{"compound": "Mn2IrS6", "space_group": "P-1", "method": "r²SCAN+rVV10", "total spin moment per formula unit [μB]": 0.00}
{"compound": "ZnMn3S4", "space_group": "Pmn21", "method": "DFT (r2SCAN)", "total spin moment per formula unit [μB]": 0.00}
{"compound": "AgSbSe2", "space_group": "C2/c", "method": "DFT (r2SCAN)", "total spin moment per formula unit [μB]": 0.00}
{"compound": "FePdCl5", "space_group": "C2/c", "method": "r²SCAN+U+rVV10", "total spin moment per formula unit [μB]": 0.00}
{"compound": "Sn2(BF4)F3", "space_group": "Pnma", "method": "r²SCAN+rVV10", "total spin moment per formula unit [μB]": 0.00}
{"compound": "K5AuP2", "space_group": "P63/mmc", "method": "DFT (r2SCAN)", "total spin moment per formula unit [μB]": 0.00}
{"compound": "Li5Ge2", "space_group": "Immm", "method": "DFT-PBE", "total spin moment per formula unit [μB]": 0.00}
{"compound": "Bi2In3O8", "space_group": "C2/m", "method": "DFT (r2SCAN)", "total spin moment per formula unit [μB]": 0.71}
{"compound": "Li7Mg2", "space_group": "P-31m", "method": "DFT (r2SCAN)", "total spin moment per formula unit [μB]": 0.00}
{"compound": "Na2CdO2", "space_group": "P21/c", "method": "DFT (r2SCAN)", "total spin moment per formula unit [μB]": 0.00}
{"compound": "ScFe2SiC", "space_group": "Cmcm", "method": "DFT (r2SCAN)", "total spin moment per formula unit [μB]": 0.00}
{"compound": "SrFeCO2", "space_group": "P4/mmm", "method": "rev-vdW-DF2", "remark": "another spin order may be lower", "total spin moment per formula unit [μB]": 1.66}
{"compound": "D022 VNi3", "method": "revPBE+D3", "total spin moment per formula unit [μB]": 0.00}
{"compound": "LiAlSi2O6", "space_group": "P21212", "method": "DFT (r2SCAN)", "total spin moment per formula unit [μB]": 0.00}
{"compound": "PtGeSe", "space_group": "Pca21", "method": "HSEsol", "total spin moment per formula unit [μB]": 0.00}
{"compound": "Cs2Pt3Pb5", "space_group": "R-3m", "method": "DFT-PBE", "total spin moment per formula unit [μB]": 0.00}
{"compound": "rutile-type SiO2", "method": "hybrid DFT (HSE06)", "total spin moment per formula unit [μB]": 0.00}
{"compound": "Rb3Ta5O14", "space_group": "P-62m", "method": "DFT (r2SCAN)", "total spin moment per formula unit [μB]": 0.00}
{"compound": "MoCrO4", "space_group": "Cmmm", "method": "DFT-PBE", "total spin moment per formula unit [μB]": 0.00}
{"compound": "Mn3Si", "space_group": "Fm-3m", "method": "LDA (VWN)", "total spin moment per formula unit [μB]": 0.00}
{"compound": "CdBi2", "space_group": "I4122", "method": "r²SCAN+rVV10", "total spin moment per formula unit [μB]": 0.00}
{"compound": "Sc2Ni2SnTe", "space_group": "I-42d", "method": "r²SCAN+rVV10", "total spin moment per formula unit [μB]": 0.00}
{"compound": "LiBaAgSe2", "space_group": "P3m1", "method": "r²SCAN+rVV10", "total spin moment per formula unit [μB]": 0.00}
{"compound": "Cu6AlTa7O22", "space_group": "R-3", "method": "r²SCAN+U", "total spin moment per formula unit [μB]": 0.00}
{"compound": "SrRh2Al4Si2", "space_group": "P4/mmm", "method": "DFT (r2SCAN)", "total spin moment per formula unit [μB]": 0.00}
{"compound": "ScGeSe3", "space_group": "Cmc21", "method": "HSE06+D3", "total spin moment per formula unit [μB]": 0.00}
{"compound": "BaSr2HfB2O8", "space_group": "P-3m1", "method": "hybrid DFT (HSE06)", "total spin moment per formula unit [μB]": 0.00}
{"compound": "Mo4AlSe8", "space_group": "R3m", "method": "DFT-PBEsol", "remark": "another spin order may be lower", "total spin moment per formula unit [μB]": 0.94}
{"compound": "ThOs2", "space_group": "P63/mmc", "method": "DFT (r2SCAN)", "total spin moment per formula unit [μB]": 0.00}
{"compound": "Ac3Ni2GaO9", "space_group": "P-3m1", "method": "r²SCAN+U", "total spin moment per formula unit [μB]": 2.00}
{"compound": "Ba2Ga2O5", "space_group": "Pbca", "method": "hybrid DFT (HSE06)", "total spin moment per formula unit [μB]": 0.00}
{"compound": "Mn2GaAlIn2", "space_group": "P4mm", "method": "DFT (r2SCAN)", "remark": "not the ground state", "total spin moment per formula unit [μB]": 6.82}